Computed values

Gd replacing Zn (Gd_Zn) in ZnBe2Se3 (space group Cc) (in the growth that favours it most) was studied in r²SCAN with HSE06 band edges, where its formation energy with Fermi level in mid gap equals 2.25 eV.
Within HSE06 + SOC, positive charge carriers (holes) in Ga5P3Se3 (space group Pmm2) is found to have a Seebeck coefficient at 900 K (doping 1e+18 per cm³) of 626 μV/K, a Seebeck coefficient at 900 K (doping 1e+19 per cm³) of 428 μV/K, a Seebeck coefficient at 900 K (doping 1e+20 per cm³) of 232 μV/K and a Seebeck coefficient at 900 K (doping 1e+21 per cm³) of 61 μV/K.